Task: estimate the r2SCAN+rVV10 with HSE06 band edges result for Se-site F in CdZn<sub>3</sub>Se<sub>4</sub> (#38) (2b site (0.5, 0, 0.86), under growth conditions most favorable to the defect).
Answer: formation energy ΔE<sub>f</sub> with the Fermi level at the center of the bandgap 0.67 eV

Task: estimate the r2SCAN+U result for AgCu<sub>3</sub>Co<sub>4</sub>O<sub>12</sub> (#204).
Answer: E<sub>f</sub> -0.76 eV atom⁻¹

Q: What does r²SCAN give for Ag<sub>2</sub>SnV<sub>3</sub>S<sub>6</sub> (#189)?
A: The abs(m<sub>spin</sub>) on V (SOC) is 0.50 Bohr magnetons.

Q: What does r²SCAN give for ZrFeCo<sub>4</sub> (#216) ((001)-plane biaxial strain: -2.4%)?
A: The atomic volume is 12.6 Å3/atom.

Task: estimate the r2SCAN+U result for MoTeO<sub>6</sub> (#14).
Answer: calculated smallest direct gap 2.06 eV

Q: What does r2SCAN+rVV10 with HSE06 band edges give for a Si<sub>2</sub>CN<sub>4</sub>(100) [Aea2]/Sr<sub>3</sub>GeO(010) [Pnma] heterostructure?
A: The ΔE<sub>v</sub> (Si<sub>2</sub>CN<sub>4</sub> relative to Sr<sub>3</sub>GeO) is -3.60 eV and the ΔE<sub>c</sub> (Si<sub>2</sub>CN<sub>4</sub> relative to Sr<sub>3</sub>GeO) is 1.51 eV.

Task: estimate the r²SCAN result for MgHgS2 (P3m1).
Answer: Frohlich mass (hole) 0.87 m₀ and Frohlich mass (electron) 0.15 m₀

Q: What does HSE give for Te-site N in MgCdTe<sub>2</sub> (#8) (at (0.81, 0, 0.93), Wyckoff 2a) (remark: further charges may be stable)?
A: The (1+/1−) transition level above the valence band is 0.25 eV and the (1+/1−) transition level below the conduction band is 2.14 eV.

Q: What does r²SCAN give for rhombohedral SrRhPd2Ga4 (No. 166)?
A: The E<sub>f</sub> is -0.64 eV atom⁻¹.

Q: What does r2SCAN+rVV10 with HSE06 band edges give for Te-site O in Ba<sub>2</sub>Ge<sub>2</sub>Te<sub>5</sub> (#33) (at (0.06, 0.68, 0.95), Wyckoff 4a)?
A: The 0–0 transition energy for hole capture starting from charge state -2 is 1.03 eV, the reorganization energy for hole capture by the q = -2 defect is 0.46 eV, the avg. phonon energy (h⁺ capture at q = -2) is 17 meV, the lower limit on the Huang–Rhys factor for hole capture by a center of charge -2 is 26.9, the classical activation barrier to radiationless hole capture at a centre of charge -2 is 0.18 eV and the luminescence peak if a centre of charge -2 captures a hole radiatively is 0.57 eV.

Task: estimate the r²SCAN result for Y<sub>5</sub>GaSe<sub>5</sub> (#12).
Answer: calculated E<sub>gap</sub> 0.00 eV

Q: What does r2SCAN+rVV10 give for the Ge<sub>2</sub>Sb<sub>2</sub>Te<sub>5</sub>(0001) [P-3m1]/YOF(0001) [R-3m] interface?
A: The work of separation (WoS) is 0.24 J m-2, the shortest film–substrate distance is 3.19 angstrom and the interface dipole barrier is 0.19 eV.